DFT results

LiCa₇V₄O₁₂ (P3m1) / hybrid DFT (HSE06) / net moment 1.00 μB/formula unit
AcAl₂Si₂ (I4/mmm) / DFT (PBEsol) / net moment 0.00 μB/formula unit
LaZn3Ge (Cmcm) / DFT (r2SCAN) / net moment 0.00 μB/formula unit
Ca₃N (P-3m1) / r²SCAN+rVV10 / net moment 0.00 μB/formula unit
Sr₂MnTeO₆ (I4/m) / r²SCAN+rVV10 (remark: not the ground state) / net moment 5.0 μB/formula unit
Ru5CoNi2 (I4/mmm) / r²SCAN+SOC (remark: another spin order may be lower) / net moment 2.31 μB/formula unit
RbSbClF₅ (Cmcm) / DFT (r2SCAN) / net moment 0.00 μB/formula unit
Co₅InRhNi (Pm) / HSE12s (remark: another spin order may be lower) / net moment 11.91 μB/formula unit
CoPd₂PtNi₄ (P4/mmm) / hybrid DFT (HSE06) (remark: another spin order may be lower) / net moment 6.75 μB/formula unit
σ-nickel diphosphate (P2₁/c) / PBE+U / net moment 0.00 μB/formula unit
SrCu₂Te₂ (Pnma) / DFT (r2SCAN) / net moment 0.00 μB/formula unit
Ta₂Pt₃Se₄S₄ (Pbam) / r²SCAN+rVV10 / net moment 0.00 μB/formula unit
Fe₃Pd₁₃ (Amm2) / DFT (r2SCAN) / net moment 14.43 μB/formula unit
In₈V₇O₂₈(PO₄) (Cmm2) / r²SCANh / net moment 0.00 μB/formula unit
Fe₅Sn₂Si (Cmmm) / hybrid DFT (HSE06) (remark: not the ground state; doubtful: the run may have ended in a false, metastable or unconverged electronic or spin state) / net moment 9.20 μB/formula unit
Lu2Fe2O3Se2 (I4/mmm) / hybrid DFT (HSE06) (remark: another spin order may be lower) / net moment 8.00 μB/formula unit
NbCo₂Fe (P4/mmm) / hybrid DFT (HSE06) (remark: not the ground state) / net moment 6.59 μB/formula unit
Gd₃Mg₃Hg₂Zn (P-62m) / DFT (r2SCAN) / net moment 0.00 μB/formula unit
In29Ir3O48 (R-3) / hybrid DFT (HSE06) / net moment 0.00 μB/formula unit
NaVSe₂ (R-3m) / DFT (r2SCAN) / net moment 2.0 μB/formula unit
SbTe (Fm-3m) / r²SCAN+rVV10 / net moment 0.00 μB/formula unit
CsAsF4 (P21) / PBE0 / net moment 0.00 μB/formula unit
CsGaF₃ (Fm-3m) / r²SCAN+rVV10 / net moment 0.00 μB/formula unit
ScNi₄Ge₂ (P4₂/mnm) / DFT (r2SCAN) / net moment 0.00 μB/formula unit
MgIr₆Ga₅ (Cmmm) / DFT (r2SCAN) / net moment 0.00 μB/formula unit
Tl5GaS4 (P-1) / optB86b-vdW / net moment 0.00 μB/formula unit
Fe₇Co₄Pd₃ (P4/mmm) / DFT (PBE) (remark: another spin order may be lower) / net moment 28.08 μB/formula unit
Mn₃Co₄Sn (P4/mmm) / SOGGA / net moment 13.01 μB/formula unit
RhCo₅Ni (Cm) / DFT (r2SCAN) (remark: another spin order may be lower) / net moment 10.58 μB/formula unit
InCl (indium(I) chloride) (Cmcm) / optB86b-vdW / net moment 0.00 μB/formula unit
Ba₃Al₃P₅ (R-3c) / r²SCAN+rVV10 / net moment 0.00 μB/formula unit
Mn₂Ge (P6₃/mmc) / DFT (r2SCAN) (remark: other calculations of this phase find no net moment) / net moment 5.95 μB/formula unit